DFT results

Ca5Sn2 [Cccm] | DFT-r2SCAN | energy of formation -0.61 eV/atom
V6PdSb [Pm-3] | DFT-r2SCAN | energy of formation -0.16 eV/atom